Zn₁₅Ag₂Ca₂ [R3̄m] / r2SCAN meta-GGA / D(EF): 0.30 per eV per atom
SnHfY [P4/nmm] / r2SCAN meta-GGA / tin electric field gradient (Vzz): 0.58 ×10²¹ V/m² / asymmetry parameter η of the Sn EFG tensor: 0.00